{"compound": "Ca13Mg8Te7O42", "space_group": "R3, No. 146", "method": "r2SCAN meta-GGA", "total spin moment per formula unit [μB]": 0.00}